Simulation summary

Task: estimate the r²SCAN result for Sc<sub>2</sub>Mn<sub>3</sub>Fe (Cmcm, No. 63).
Answer: formation energy -0.07 eV/atom

Task: estimate the r2SCAN+rVV10 result for Hg<sub>6</sub>As<sub>2</sub>IBr<sub>2</sub> (P-1, No. 2).
Answer: formation energy -0.14 eV/atom

Q: What does r²SCAN give for VMoSi4 (C2/m)?
A: The formation energy is -0.43 eV/atom.

Q: What does r²SCAN give for Sm<sub>3</sub>DyO<sub>6</sub> (R-3, No. 148)?
A: The formation energy is -3.77 eV/atom.

Task: estimate the HSE result for ZrNbO<sub>4</sub>F (Pmma, No. 51).
Answer: formation energy -3.15 eV/atom

Task: estimate the optB86b-vdW result for Cs<sub>4</sub>AuHCl<sub>2</sub> (P2/m, No. 10) (remark: doubtful: it includes the strain energy of another functional's geometry).
Answer: formation energy -1.20 eV/atom

Task: estimate the r2SCAN+rVV10 result for CsTl2SeF (P21/m).
Answer: formation energy -1.37 eV/atom

Task: estimate the r²SCAN result for KGd(CO<sub>3</sub>)<sub>2</sub> (P3m1, No. 156).
Answer: formation energy -2.21 eV/atom

Task: estimate the r²SCAN result for Hf<sub>2</sub>TcRu (Fm-3m, No. 225).
Answer: formation energy -0.70 eV/atom

Q: What does DFT-LDA give for CaAl<sub>3</sub>Ge (Cm, No. 8) (remark: doubtful: it includes the strain energy of another functional's geometry)?
A: The formation energy is -0.29 eV/atom.

Q: What does rev-vdW-DF2 give for Na<sub>2</sub>AgSb (Cmcm, No. 63) (remark: doubtful: it includes the strain energy of another functional's geometry)?
A: The formation energy is -0.32 eV/atom.

Q: What does r²SCAN give for Y<sub>4</sub>SiAs<sub>2</sub>Se (I-4m2, No. 119)?
A: The formation energy is -1.67 eV/atom.